{"formula": "CeSmN2", "sg": "R-3m", "xc": "DFT (r2SCAN)", "unit-cell volume (hexagonal axes, 24 atoms) [Å³]": 389.0}
{"formula": "(POBr3)2(Br2)", "sg": "P-1", "xc": "PBE+D3", "unit-cell volume [Å³]": 380.4, "number of atoms in the cell": 12, "volume per atom [Å³]": 31.70}
{"formula": "GaIn3AlN5", "sg": "Imm2, No. 44", "xc": "HSE12s", "unit-cell volume [Å³]": 266.4, "number of formula units Z": 2, "volume per atom [Å³]": 13.32}
{"formula": "antiperovskite La3AlC", "xc": "DFT (PBE)", "unit-cell volume (Z = 1) [Å³]": 143.2}
{"formula": "InGaAsSb", "sg": "Pmm2, No. 25", "xc": "DFT (PBEsol)", "unit-cell volume (4 atoms) [Å³]": 113.6}
{"formula": "Na5Hg3", "sg": "I4/mcm, No. 140", "xc": "DFT (PBE)", "unit-cell volume (Z = 4) [Å³]": 916.8, "volume per atom [Å³]": 28.65}
{"formula": "Ba3V2S8", "sg": "R-3m, No. 166", "xc": "DFT (r2SCAN)", "unit-cell volume (hexagonal axes, Z = 3) [Å³]": 1027}
{"formula": "ZrOSe", "sg": "P4/nmm, No. 129", "xc": "r2SCAN+rVV10", "unit-cell volume [Å³]": 102.0, "number of formula units Z": 2}
{"formula": "LaScS3", "sg": "Pnma, No. 62", "xc": "hybrid DFT (HSE06)", "unit-cell volume (20 atoms) [Å³]": 454.6}
{"formula": "GdAgP4O12", "sg": "P21/c, No. 14", "xc": "DFT (r2SCAN)", "unit-cell volume (72 atoms) [Å³]": 932.4, "volume per atom [Å³]": 12.95}
{"formula": "SnTe3", "sg": "P4/mmm, No. 123", "xc": "DFT (PBEsol)", "unit-cell volume [Å³]": 124.7, "number of atoms in the cell": 4, "volume per atom [Å³]": 31.18}
{"formula": "HgSc4As4Se", "sg": "R3m, No. 160", "xc": "SevenNet-l3i5 (machine-learned potential)", "unit-cell volume (hexagonal axes) [Å³]": 883.9, "number of atoms in the cell": 30, "volume per atom [Å³]": 29.46}
{"formula": "MgScAuCu", "sg": "F-43m, No. 216", "xc": "MACE-MPA-0 (machine-learned potential)", "unit-cell volume [Å³]": 284.1, "number of atoms in the cell": 16, "volume per atom [Å³]": 17.76}
{"formula": "SrInAlSe4", "sg": "P4/nbm, No. 125", "xc": "DFT (PBEsol)", "unit-cell volume (14 atoms) [Å³]": 388.8, "volume per atom [Å³]": 27.77}
{"formula": "Ba4SnBr10", "sg": "I4/m, No. 87", "xc": "PET-MAD-S 1.6 (machine-learned potential)", "unit-cell volume [Å³]": 1104, "number of formula units Z": 2}
{"formula": "Cs2Sr2S3", "sg": "R-3m, No. 166", "xc": "optB86b-vdW", "unit-cell volume (hexagonal axes) [Å³]": 710.0, "number of atoms in the cell": 21}